Computed values

Hf3CrN4 (space group R-3m) was studied in HSE06 (remark: another spin order may be lower), where its net moment equals 1.93 μB per formula unit.
Within PBE, CaAu2Al (space group P63/mmc) is found to have a net moment of 0.00 μB per formula unit.
Within r2SCAN, ZnGeTeO6 (space group P312) is found to have a net moment of 0.00 μB per formula unit.
Cs2NaAcI6 (space group R-3) was studied in r2SCAN+rVV10, where its net moment equals 0.00 μB per formula unit.
Within r2SCAN+rVV10, CuMgZnTe3 (space group C2/m) (remark: the magnetic order is undecided) is found to have a net moment of 0.27 μB per formula unit.
Sr2AsI (space group R-3m) was studied in r2SCAN, where its net moment equals 0.00 μB per formula unit.
Within r2SCAN, MoFe2Pt3 (space group P4/mmm) (remark: other calculations of this phase find no net moment) is found to have a net moment of 7.39 μB per formula unit.
BeGaReO6 (space group P21212) was studied in r2SCAN+rVV10, where its net moment equals 0.00 μB per formula unit.